First-principles data

Q: What does r2SCAN give for Ca5Ge3(112) (space group I4/mcm, No. 140) (terminated by 2 Ca over Ca and, on the other side, terminated by Ca over 2 Ca)?
A: The mean specific surface energy is 0.79 J/m2 and the tensile surface stress averaged over both faces and all in-plane directions is 0.9 N/m.

Task: estimate the r2SCAN+rVV10 result for B2 CsI (temp. 300 K).
Answer: 50% quantile of the κ_L-weighted phonon frequency distribution for a 100 nm grain size 43 cm⁻¹ and 90% quantile of the κ_L-weighted phonon frequency distribution for a 100 nm grain size 63 cm⁻¹

Q: What does r2SCAN+rVV10 give for Nb2TeS3 (space group Pm)?
A: The occupation n_4d per Nb atom is 4.1, the occupation n_5s per Te atom is 1.8, the band center ε_5s − E_VBM of occupied Te states is -10.70 eV, the occupation n_5p per Te atom is 4.0, the band center ε_5p − E_VBM of occupied Te states is -2.31 eV and the occupation n_3p per S atom is 4.4.

Q: What does PET-OMat-S (machine-learned potential) give for Cd2S3Zn (space group Cmc2_1, No. 36)?
A: The formation enthalpy is -0.69 eV per atom.